Calculations on TaV$_3$Te$_8$ [R$\bar{3}$m, rhombohedral] with PBEsol+DMFT yield a γ$_{el}$ of 77.14 mJ/(mol K²).

With DFT-r2SCAN, we obtain for hexagonal Y$_3$Ge$_5$ [P$\bar{6}$2c, hexagonal] an energy above the convex hull of 0.0 meV/atom, a cohesion energy of 4.74 eV/atom, a DOS(E$_F$) of 0.22 per eV per atom, an unrenormalized Sommerfeld coefficient γ$_0$ of 4.16 mJ/(mol K²) and a calculated density of 6.09 g/cm³.